1. monoclinic HfO₂ [P2₁/c], substitutional Sr on the Hf site complexed with substitutional Si on the Hf site: r2SCAN meta-GGA (remark: the host may rearrange around Si_Hf–Sr_Hf(0); the host may rearrange around Sr_Hf(0)) E_bind ((Si(Hf)–Sr(Hf))⁰ formed from Si(Hf)⁰ + Sr(Hf)⁰, positive = bound) 1.83 eV
2. bixbyite In₂O₃, substitutional Ti on the In site complexed with substitutional C on the O site: PBE0 (remark: the host may rearrange around C_O–Ti_In(+5); C_O–Ti_In(+5) may not be converged; the host may rearrange around C_O(+4)) E_bind ((C(O)–Ti(In))⁵⁺ formed from C(O)⁴⁺ + Ti(In)⁺, positive = bound) -0.65 eV
3. monoclinic InGaZnO₄ [P2/m], F interstitial complexed with substitutional Sn on the In site, an ordered alloy: r2SCAN meta-GGA (remark: Sn_In–F_i(0) is lower with its parts further apart; Sn_In–F_i can rearrange into a lower defect; F_i can rearrange into a lower defect) E_bind ((Sn(In)–Fᵢ)⁰ formed from Sn(In)⁺ + Fᵢ⁻, positive = bound) 0.20 eV
4. bixbyite Y₂O₃, substitutional N on the O site complexed with substitutional F on the O site: HSE06 hybrid DFT (remark: F_O–N_O(+5) may not be converged) E_bind ((F(O)–N(O))⁵⁺ formed from F(O)⁺ + N(O)⁴⁺, positive = bound) -1.12 eV
5. θ-Al2O3 [C2/m], N on O's site next to Si on Al's site: r2SCAN meta-GGA E_bind ((N(O)–Si(Al))²⁺ formed from N(O)⁺ + Si(Al)⁺, positive = bound) -0.51 eV, E_bind ((N(O)–Si(Al))⁺ formed from N(O)⁰ + Si(Al)⁺, positive = bound) 0.34 eV, E_bind ((N(O)–Si(Al))⁰ formed from N(O)⁻ + Si(Al)⁺, positive = bound) 1.33 eV
6. wurtzite GaN [P63mc], C on N's site next to Sc on Ga's site: HSE06 hybrid DFT E_bind (EF at midgap, positive = bound) -0.47 eV, E_bind (EF at the CBM, positive = bound) -0.47 eV, E_bind (neutral pair from neutral constituents, positive = bound) 0.16 eV
7. wurtzite AlN, substitutional Li on the Al site complexed with substitutional C on the N site: PBE0 (remark: C_N–Li_Al(+2) has rearranged away from the named sites; C_N–Li_Al can rearrange into a lower defect) E_bind ((C(N)–Li(Al))²⁺ formed from C(N)⁺ + Li(Al)⁺, positive = bound) 4.30 eV
8. diamond cubic Si, Cu interstitial complexed with substitutional Ga: HSE06 hybrid DFT E_bind (EF at the VBM, positive = bound) 0.57 eV, E_bind (EF at midgap, positive = bound) 0.57 eV, E_bind (EF at the CBM, positive = bound) 0.46 eV, E_bind (neutral pair from neutral constituents, positive = bound) 1.61 eV